Computed values

| formula | space group | method | result |
|---|---|---|---|
| cubic Hg7 In1 | Fm-3m | PET-OMat-S (machine-learned potential) | unit cell volume (32 atoms) 914.6 Å³ |
| triclinic Bi1 Ca1 O5 P1 | P-1 | r2SCAN+rVV10 | unit cell volume (Z = 2) 218.2 Å³ |
| triclinic Cr11 Ni1 S16 | P-1 | DFT (r2SCAN) | unit cell volume (Z = 1) 470.1 Å³ |
| alpha-quartz germanium dioxide | - | DFT (PBE) | unit cell volume (9 atoms) 129.0 Å³ |
| monoclinic Cd1 S1 Se5 Zn5 | Cm | Stillinger-Weber (force field) | unit cell volume (Z = 2) 554.3 Å³ |
| cubic Cr1 Cu3 Te4 | P-43m | DFT (PBEsol) | unit cell volume (Z = 1) 196.1 Å³ |
| 4H-tin disulfide | P63mc | r2SCAN+rVV10 | unit cell volume 138.4 Å³; number of atoms in the cell 6 |
| monoclinic Ge1 N8 Si5 | Pm | MACE-MPA-0 (machine-learned potential) | unit cell volume 152.7 Å³; number of formula units Z 1 |
| hexagonal C2 In1 V1 | P63mc | PET-OMAD-S (machine-learned potential) | unit cell volume 108.7 Å³; number of atoms in the cell 8; volume per atom 13.58 Å³ |
| orthorhombic Bi1 Br2 Cr1 S2 | Pmm2 | rev-vdW-DF2 | unit cell volume 160.3 Å³; number of formula units Z 1; volume per atom 26.71 Å³ |
| cubic Al4 Y1 Zr1 | F-43m | SOGGA11 | unit cell volume (Z = 4) 468.2 Å³; volume per atom 19.51 Å³ |
| hexagonal Al2 Ca1 Si2 | P63/mmc | DFT (r2SCAN) | unit cell volume 211.4 Å³; number of formula units Z 2 |
| orthorhombic Ta2O5 (tantalum pentoxide) | Pmmn | DFT (r2SCAN) | unit cell volume (14 atoms) 194.2 Å³; volume per atom 13.87 Å³ |
| monoclinic Ge1 Pb3 Sc2 | Pm | DFT (PBEsol) | unit cell volume 140.0 Å³; number of formula units Z 1 |
| orthorhombic Al3 Ni2 | Immm | PET-OMat-S (machine-learned potential) | unit cell volume 134.1 Å³; number of formula units Z 2 |
| Ta3Ir2PtAl2Sb | P-4m2 | DFT (r2SCAN) | unit cell volume (18 atoms) 337.1 Å³; volume per atom 18.73 Å³ |
| cubic Al1 Co1 Pt1 Ta1 | F-43m | DFT (PBEsol) | unit cell volume (Z = 4) 231.2 Å³ |
| cubic Al1 Cr4 Se8 | F-43m | DFT (r2SCAN) | unit cell volume 1128 Å³; number of formula units Z 4; volume per atom 21.70 Å³ |
| orthorhombic Al2 Co1 Cu1 | Imm2 | DFT (PBEsol) | unit cell volume (Z = 2) 99.80 Å³; volume per atom 12.47 Å³ |
| orthorhombic O5 Si1 Zn2 | Imm2 | DFT (r2SCAN) | unit cell volume (32 atoms) 434.2 Å³ |
| monoclinic Hg1 S1 Te1 Zn1 | Cm | DFT (PBE) | unit cell volume 448.8 Å³; number of atoms in the cell 16; volume per atom 28.05 Å³ |
| 1T-PtSe2 | P-3m1 | PBE+D3(BJ) | unit cell volume 59.39 Å³; number of atoms in the cell 3; volume per atom 19.80 Å³ |
| orthorhombic Al1 Au1 Ti1 | Cmcm | SevenNet-0 (machine-learned potential) | unit cell volume (Z = 4) 197.4 Å³ |
| monoclinic Cd1 S2 Zn1 | Cm | DFT (PBEsol) | unit cell volume 350.2 Å³; number of formula units Z 4 |